La3BiO2 in I4/mmm, (001) face by r2SCAN+rVV10 => specific surface energy 0.86 J m-2
Sc3Cu2In3 in P-62m by DFT (r2SCAN) => Sc-3d N(EF) per eV per Sc atom 0.77, Cu-3d N(EF) per eV per Cu atom 0.088, In-5s N(EF) per eV per In atom 0.037, In-5p N(EF) per eV per In atom 0.31
CaScOsO6 in P-31c by DFT (r2SCAN) => mean Bader basin volume V_Bader of Ca 12.3 Å³, mean Bader basin volume V_Bader of Sc 8.4 Å³, mean Bader basin volume V_Bader of Os 9.4 Å³, mean Bader basin volume V_Bader of O 14.6 Å³
alpha-quartz SiO2 in P3221, C on O's site next to Ga on Si's site by DFT (r2SCAN) (remark: C_O–Ga_Si(+3) can rearrange into a lower defect; C_O–Ga_Si(+3) may not be converged; C_O–Ga_Si can rearrange into a lower defect; the host may rearrange around C_O–Ga_Si(+3)) => metastable charge-state transition level (3+/2+) referenced to the VBM 1.31 eV
Ba2ZnIn4Ga3 in P-4m2 by DFT (r2SCAN) => computed band-gap energy 0.00 eV
V2CSn MAX phase by DFT (r2SCAN) => ρph(300 K) in the ab plane 20.80 μΩ-cm, e-ph resistivity at 300 K (I ∥ c) 44.26 μΩ-cm, λe-ph 0.492, electron mean free path λ (300 K) 4.456 nm
MgIrCuZn in Pmmm by SevenNet-l3i5 (machine-learned potential) (remark: doubtful: it relaxed to a cell whose proportions differ from the given one's by over 8%) => formation enthalpy -0.24 eV/atom
Fm-3m AgBr(100) on P4mm PbTiO3(100) by r2SCAN+rVV10 => ideal work of separation (W_sep) 0.911 J m-2, shortest interfacial contact distance 2.72 Å, interfacial dipole 0.591 eV
CrNbO4 in I4_1md, for T = 300 K by r2SCAN+U => percentage ratio of third-order to harmonic forces under classical thermal sampling 14, percentage contribution of four-phonon processes to the scattering of heat-carrying phonons 10, tunnelling contribution as a percentage of thermal conductivity 6
Nb3Br7Cl in P3m1 by r2SCAN+rVV10 => energy offset ΔE to the next same-spin valence band 0.70 eV
Fe4GaS8 in F-43m by r2SCAN+rVV10 => computed band-gap energy 0.00 eV
Mn3Pt4Ni4 in Immm, -1.5% (001) biaxial strain by DFT-PBEsol (remark: not the ground state; doubtful: the cells may be in different spin or electronic states, so their differences needn't come from the stated change) => magnetic moment 0.85 Bohr magnetons per atom
cubic AlP(111)A deposited on cubic AlAs(111)B, lattice match 4 by r2SCAN+rVV10 with HSE06 band edges (remark: not checked against measurements) => valence-band offset (AlP minus AlAs) -0.72 eV, conduction-band offset (AlP minus AlAs) -0.44 eV
Lu3Cu4Si4 in Immm by DFT (r2SCAN) => unscreened Drude plasma frequency ħω_p 3.31 eV, unscreened plasma energy (minimum over polarisation directions) 2.55 eV, lowest volume plasmon energy Ep 16.59 eV, total solar absorptance of an opaque surface 50 %, fraction of daylight transmitted by a 10-nm-thick film 24 %, width of the energy range where the principal components of Re ε differ in sign 0.00 eV
Sc4Se5S in C2/m by r2SCAN with spin–orbit coupling (remark: The undoped crystal's own electrons and holes change the coefficient by 10 μV/K or more up to 10²⁰ per cm³ at 300 K, up to 10²⁰ at 600 K and up to 10²¹ at 900 K, and the second set's often at heavier doping and lower temperature too. Those values, of which some even have their sign reversed, hang on the overlap, and on giving electrons and holes the same relaxation time. r2SCAN can close a real gap. HSE06 gives these bands a gap of 0.40 eV) => Seebeck coefficient at zero doping and 300 K with 1/τ(E) ∝ DOS(E) -47 uV/K, Seebeck coefficient at zero doping and 600 K with 1/τ(E) ∝ DOS(E) -79 uV/K, Seebeck coefficient at zero doping and 900 K with 1/τ(E) ∝ DOS(E) -92 uV/K
NaLaLi2Cl6 in R3 by PET-OMAD-S (machine-learned potential) => c44 19.27 GPa, max. Γ phonon freq. (computed cell) 287.6 cm^-1, Poisson's ratio (Voigt–Reuss–Hill average) 0.223, longitudinal sound velocity vl (polycrystalline) 4.232 km/s, aggregate shear-wave velocity VS 2.527 km/s, Debye temperature from elastic constants 292.5 K
La8Si3Te4S in R-3m by r2SCAN+rVV10 => EFG Vzz (Si) 0.37 ×10²¹ V/m², η of the EFG at Si 0.65, EFG Vzz (S) 0.43 ×10²¹ V/m², η of the EFG at S 0.00, magnitude of CQ(S) 0.728 MHz, position of the highest-frequency peak in the sulfur NQR spectrum 0.364 MHz
BaBi2B4O10 in P2_1/c, bismuth monovacancy (V_{Bi}), atomic position 4e: 0.27, 0.65, 0.63 by r2SCAN with HSE06 band edges => no. of unpaired e⁻ (charge +2) 1, no. of unpaired e⁻ (charge +1) 2, no. of unpaired e⁻ (charge -2) 1, no. of unpaired e⁻ (charge -3) 0.00
HgCdO2 in R-3m, mercury interstitial (Hg_{i}) by r2SCAN with HSE06 band edges (remark: further charges may be stable) => charge-state transition level (2+/0) referenced to the VBM 1.19 eV, charge-state transition level (2+/0) under the CBM 0.72 eV
CaFe2O4-type MgAl2O4, (201) face, top layer Al, then O by DFT (r2SCAN) => surface relaxation Δz of the outer Al atoms (relative to the slab center, outward positive) -0.05 Å
La6YAg5 in Cmmm by DFT (r2SCAN) => ε1 at 633 nm -8.5, imaginary permittivity ε″ at 633 nm 15
Rb4RaCl6 in Cmcm by r2SCAN+rVV10 => mean atomic volume 34.9 A^3/atom
Sn3Si5 in P-43m by DFT-PBEsol (remark: without LO-TO splitting) => top zone-centre optical mode 424 cm^-1
DyP5 in P2_1/m, (10-2) face, top layer half a layer of P, then DyP2 by DFT (r2SCAN) (remark: 4f levels left out) => computed surface band gap 0.02 eV
CaZrNi2As2 in P6_3/mmc by DFT (r2SCAN) => total e–ph coupling constant 0.40, proportion of the total e-ph coupling strength λ carried by the three lowest-lying branches 21 %, superconducting critical temperature Tc 0.21 K, superconducting critical temperature Tc (anisotropic calculation) 0.29 K, Tc (McMillan) 0.24 K, Tc (Allen-Dynes) 0.25 K
Cu2GeSeS2 in Imm2 by DFT (r2SCAN) => second-order elastic constant C44 48.3 GPa, second-order elastic constant C55 43.7 GPa, second-order elastic constant C66 21.5 GPa
YAlSi in P63/mmc, (10-14) surface by DFT (r2SCAN) => electron work function 4.17 eV
LaGaSe2 in Pm by r2SCAN+rVV10 => occupation n_5d per La atom 1.9, occupation n_4f per La atom 0.2, centroid of the occupied La 4f PDOS (E_VBM = 0) -2.03 eV, occupation n_4s per Ga atom 1.4, centroid of the occupied Ga 4s PDOS (E_VBM = 0) -5.20 eV, occupation n_4p per Ga atom 1.5
PtAgZn2 in Pmmm by DFT (r2SCAN) => interband part of Im ε(ω) at a photon energy of 0.5 eV 41, interband part of Im ε(ω) at a photon energy of 0.75 eV 24, interband part of Im ε(ω) at a photon energy of 1 eV 25, interband part of Im ε(ω) at a photon energy of 1.25 eV 15, interband part of Im ε(ω) at a photon energy of 1.5 eV 8.3, interband part of Im ε(ω) at a photon energy of 2 eV 4.8
CsCrSnCl6 in P312 by r2SCAN+U+rVV10 => size of the spin moment per chromium atom with spin-orbit interaction included 2.73 Bohr magnetons
ZrRuIrSn in I-4m2 by DFT (r2SCAN) => Ru–Sn nearest-neighbor distance 2.82 Å, Zr–Ir nearest-neighbor distance 2.82 Å, Zr–Ru nearest-neighbor distance 2.82 Å
C5H7N3O4 in P-1 by r2SCAN+rVV10 => occupation n_2p per N atom 2.7, centroid of the occupied N 2p PDOS (E_VBM = 0) -4.86 eV